Calculated properties

PBEsol gives Ta4Au (Fmmm) a volume of the unit cell (Z = 4) of 349.0 Å³.

PET-MAD-S 1.6 (machine-learned potential) gives Au2CdSiSe4 (I-42m) a unit cell volume (Z = 2) of 402.1 Å³.

r2SCAN gives Ca2PdP3 (P21/c) a volume of the unit cell of 483.8 Å³ and a number of atoms in the cell of 24.

r2SCAN predicts that Sc3CuAu2In3 (P-62m) has a cell volume V of 176.1 Å³ and a number of atoms in the cell of 9.

r2SCAN+D3(BJ) predicts that Sb4SeTe5 (P2/m) has a cell volume V of 318.5 Å³, a number of atoms in the cell of 10 and a volume per atom of 31.85 Å³.

PBEsol predicts that ZrPd2Si2 (I4/mmm) has a cell volume V of 155.6 Å³ and a number of formula units Z of 2.

r2SCAN+U+rVV10 predicts that Tl3Fe2Br2Cl7 (C2/m) has a unit cell volume of 720.7 Å³, a number of formula units Z of 2 and a volume per atom of 25.74 Å³.

PBEsol+D3 predicts that Sr4AsBiO (I4mm) has a unit cell volume (Z = 2) of 400.6 Å³.

HSE06 predicts that Cu2NiMnO6 (R3) has a cell volume V (hexagonal axes) of 280.2 Å³, a number of atoms in the cell of 30 and a volume per atom of 9.340 Å³.

r2SCAN predicts that LiCdInP2 (P-4m2) has a conventional cell volume of 108.0 Å³, a number of atoms in the cell of 5 and a volume per atom of 21.61 Å³.

r2SCAN gives RuRhGaGe (F-43m) a volume of the conventional unit cell of 218.2 Å³ and a number of formula units Z of 4.

PBEsol predicts that CaSnSe3 (Pnma) has a unit cell volume of 506.0 Å³, a number of formula units Z of 4 and a volume per atom of 25.30 Å³.